crystal & symmetry & method & result & experimental value \\
\hline
Nb2MoO8 & P1 & r2SCANh & mean atomic volume 14.0 A^3/atom & - \\
Ga$_{2}$CoLa$_{5}$ & Pbam & DFT (r2SCAN) & spread of SC gap Δ(k) over the FS, r2SCAN 23 %; coherence length ξ of the defect-free superconductor 32.3 nm; clean-limit London penetration depth (r2SCAN) 147 nm; electron–phonon coupling constant times mean square phonon energy in r2SCAN 75 meV²; Allen-Dynes logarithmic average frequency ω$_{ln}$ calculated with the r2SCAN functional 6.1 meV & - \\
CuRa$_{2}$Si$_{2}$O$_{7}$ & P$\bar{4}$2$_{1}$m & r2SCAN shifted to the HSE06 gap & direct-transition absorption onset at α = 1 × 10⁴ cm⁻¹ 3.88 eV; calculated offset of the absorption onset above the band gap 0.01 eV; direct-transition absorption onset at α = 10 × 10⁴ cm⁻¹ 3.89 eV; coefficient of direct absorption for 589 nm light 0.00 per μm; ideal solar conversion efficiency of a 0.5 micron thick PV cell without phonon-assisted absorption 0.1 % & - \\
cubic BaF$_{2}$ & - & B3LYP & highest zone-center phonon frequency with LO-TO splitting 330 cm^-1; longitudinal-optical (LO) phonon frequency at the Brillouin zone center 330 cm^-1 & zone-centre LO phonon = 331 cm⁻¹ (fluorite, 298 K) \\